Calculations on PtKF6 [R-3, No. 148] with DFT-r2SCAN yield a density of 5.03 g/cm³, an energy above competing phases of -54 meV/atom, a cohesive energy of 3.41 eV/atom and a states at Fermi level of 0.76 per eV per atom.
Calculations on Bi3In2K [P-421m, No. 113] with DFT-r2SCAN yield a density of 7.29 g/cm³, a cohesive energy of 2.30 eV/atom and a states at Fermi level of 0.07 per eV per atom.
Calculations on K2LiRhBr6 [P-3m1] with r2SCAN+rVV10 yield a density of 3.92 g/cm³, an energy above competing phases of 6 meV/atom and a cohesive energy of 3.18 eV/atom.
With DFT-r2SCAN, we obtain for EuGeN [P4/nmm] a density of 7.68 g/cm³, an energy above competing phases of 24 meV/atom, a cohesive energy of 4.43 eV/atom and a states at Fermi level of 0.41 per eV per atom.
Calculations on Na2Pd3S4 [Fmmm] with r2SCAN+rVV10 yield a density of 4.51 g/cm³ and a cohesive energy of 3.77 eV/atom.
Calculations on Be2MgSe3 [Cmc21, No. 36] with DFT-r2SCAN yield a density of 3.89 g/cm³, an energy above competing phases of 34 meV/atom and a cohesive energy of 3.90 eV/atom.
Calculations on Ti2FeCoSb2 [I-42d] with DFT-PBE yield a density of 7.25 g/cm³, an energy above competing phases of 6 meV/atom, a cohesive energy of 4.82 eV/atom and a states at Fermi level of 0.69 per eV per atom.
Calculations on Ta2Ca4O9 [C2, No. 5] (spin-unpolarized) with DFT-r2SCAN yield a density of 5.76 g/cm³ and a cohesive energy of 6.61 eV/atom.
With DFT-r2SCAN, we obtain for V2RbOTe2 [P4/mmm, No. 123] a density of 5.35 g/cm³, an energy above competing phases of -59 meV/atom, a cohesive energy of 4.31 eV/atom and a states at Fermi level of 0.36 per eV per atom.
With DFT-PBE, we obtain for KCu3Te2 [C2/m] a density of 5.54 g/cm³, an energy above competing phases of 19 meV/atom and a cohesive energy of 3.03 eV/atom.
Experimentally, V2O3 (corundum, R-3c) has a density of 5.0216 g/cm³ (298 K, X-ray diffraction). Calculations on V2O3 [Ibca] with r2SCAN+U yield a density of 4.78 g/cm³ and an energy above competing phases of -45 meV/atom.
With r2SCAN+rVV10, we obtain for NiRbI3 [P63/mmc, No. 194] a density of 4.94 g/cm³, an energy above competing phases of 29 meV/atom and a cohesive energy of 2.88 eV/atom.
Calculations on Hf3ScB2N3 [P3m1, No. 156] with DFT-r2SCAN yield a density of 10.82 g/cm³, an energy above competing phases of 22 meV/atom, a cohesive energy of 7.24 eV/atom and a states at Fermi level of 0.19 per eV per atom.
Calculations on Li4GeO4 [P-1, No. 2] with DFT-r2SCAN yield a density of 3.32 g/cm³, an energy above competing phases of 99 meV/atom and a cohesive energy of 4.44 eV/atom.
Calculations on V2NbKO8 [Cmcm, No. 63] with r2SCAN+rVV10 yield a density of 3.77 g/cm³, an energy above competing phases of 26 meV/atom and a cohesive energy of 6.01 eV/atom.
Calculations on GaOF [Pna21, No. 33] with r2SCAN+D4 yield a density of 5.77 g/cm³ and an energy above competing phases of 59 meV/atom.